Simulation summary

Task: estimate the r2SCAN+D3(BJ)-ATM result for monoclinic C₁₂H₁₆CdN₂Te₈ (space group C2/m).
Answer: unit cell volume 1304 Å³ and number of atoms in the cell 78